DFT results

At the DFT-r2SCAN level, In2 Rh3 Y1 in P-3m1 shows a mean interband ε2 from 800 to 2500 nm of 34. At the r2SCAN+rVV10 level, RhBi2 in P-1 shows an absorption of a small sphere in water (400 to 700 nm) of 12 μm²/μm³ and an absorption of a small sphere in water (700 to 1350 nm) of 4.2 μm²/μm³. At the DFT-PBEsol level, As1 Ca1 F1 Rh1 in P4/nmm (remark: without LO-TO splitting) shows a highest zone-center phonon frequency of 299 cm-1. At the DFT-r2SCAN level, CaPd4Al3 in R-3m shows a shear modulus of 41.4 GPa, a Young's modulus of 107 GPa, a Poisson ratio of 0.29, a density of 6.72 g/cm³, a hydrostatic bulk modulus of 73.9 GPa and a universal anisotropy index of 1.2. At the r2SCAN+rVV10 level, Ru1 Ta4 in I4/m shows a density of states within about 0.2 eV of the Fermi level of 0.585 states/eV per atom. According to DFT-r2SCAN, La6RhO12 in R-3 has an effective density of valence states at 300 K of 5.8e+20 per cm³, a distance to the next valence band of its spin of 0.01 eV and a distance to the valence top of the other spin of 0.03 eV. According to HSE06 + spin-orbit coupling, holes in Ca1 P2 Zn2 in P-3m1 has a Seebeck coefficient at 600 K (doping 1e+18 per cm³) of 558 μV/K, a Seebeck coefficient at 600 K (doping 1e+19 per cm³) of 362 μV/K, a Seebeck coefficient at 600 K (doping 1e+20 per cm³) of 186 μV/K and a Seebeck coefficient at 600 K (doping 1e+21 per cm³) of 61 μV/K. According to DFT-r2SCAN, CaY2Cu9 in R-3m has a field gradient Vzz (Ca) of 2.72 ×10²¹ V/m², a field gradient's asymmetry (Ca) of 0.00, a quadrupole coupling size (Ca) of 2.68 MHz, a highest NQR line (Ca) of 0.575 MHz, a field gradient Vzz (Y) of -0.09 ×10²¹ V/m² and a field gradient's asymmetry (Y) of 0.00. According to r2SCAN+U, Mn1 O4 U1 in Imma has an energy above hull of 17 meV/atom and a density of 7.57 g/cm³. As measured, Mn1 O4 U1 (Imma) has a density of 7.38 g/cm³ (directly measured, about 2% below X-ray density). At the DFT-r2SCAN level, the (100) Mn1 Rh1 Ru1 Ta1 surface in F-43m (terminated by half a layer of RuRh over TaMn) shows a tensile surface stress averaged over directions of 2.7 N/m. At the r2SCAN+D4 level, ordered Rb2Se0.5Te0.5 in R-3m (remark: without LO-TO splitting) shows a highest zone-center phonon frequency of 106 cm-1. At the DFT-r2SCAN level, Cu4 Fe1 Ni15 in P4/mmm shows a site moments (Fe) of 3.13 μB. At the DFT-r2SCAN level, Al2 Ba1 O14 P4 in P-1 (remark: without LO-TO splitting) shows a highest zone-center phonon frequency of 1263 cm-1. According to r2SCAN+U, Ni1 O6 Ti1 Tl2 in C2/m has a largest spin moment within a sphere of 1.69 μB. According to r2SCAN+rVV10, Te(10-10) (P3_121) with a NiAs(10-10) (P6_3/mmc) overlayer has a shortest distance across of 2.52 Å and an interface dipole of 0.41 eV. According to DFT-r2SCAN, Cu2 S10 Ti5 in P-1 has a resistivity times mean free path along worst axis of 58.1 ×10⁻¹⁶ Ω m². At the MACE-MPA-0 (machine-learned potential) level, Cd3 La1 Lu1 Sc1 in I4/mmm shows a formation energy of -0.30 eV/atom. At the r2SCAN+U level, double perovskite Ba2MnMoO6 in Fm-3m shows an elastic constant (C11) of 208 GPa, an elastic constant (C12) of 96.2 GPa and an elastic constant (C44) of 78.5 GPa. At the r2SCAN+rVV10 level, C3H6AgClN4 in Pnma shows a bulk modulus of 19 GPa. According to r2SCAN+rVV10, Sn(100) on Mo2N(101) (anti-anatase structure) has a work of separation of 2.16 J/m², a work of adhesion (at most twice the metal's surface energy) of 1.19 J/m², a contact angle of 0 degrees and a spacing of 1.87 Å. At the DFT-r2SCAN level, FeTi6S12 in C2/m shows an elastic constant (C46) of -10.1 GPa. At the MACE-MPA-0 (machine-learned potential) level, cubic CsSnCl3 (remark: without LO-TO splitting) shows a highest zone-center phonon frequency of 74 cm-1. At the DFT-r2SCAN level, γ-Li3BN2 shows an electrons per atom (filled shells, B 2p) of 1.5, a band centre from the valence band top (filled shells, B 2p) of -3.29 eV, an electrons per atom (filled shells, N 2p) of 4.5 and a band centre from the valence band top (filled shells, N 2p) of -2.30 eV. At the r2SCAN+rVV10 level, As2 Ba1 Ca1 Mg1 in Cmc2_1 (T/K = 600) shows a frequency below which heat is carried (50%) of 44 cm-1 and a frequency below which heat is carried (90%) of 130 cm-1.